rVV10 run on monoclinic sulfuric anhydride in P2_1/c finished: cell volume = 211.4 Å³, number of atoms in the cell = 16
r2SCAN meta-GGA run on tetragonal CaSrBaH4Br2 in P4/nmm finished: unit cell volume = 368.1 Å³, number of formula units Z = 2, volume per atom = 20.45 Å³
r2SCAN+rVV10 run on orthorhombic Na3IBr2 in Immm finished: cell volume V (12 atoms) = 336.7 Å³, volume per atom = 28.06 Å³
r2SCAN meta-GGA run on rhombohedral Co12GdB6 in R-3m finished: cell volume (hexagonal axes, Z = 3) = 558.0 Å³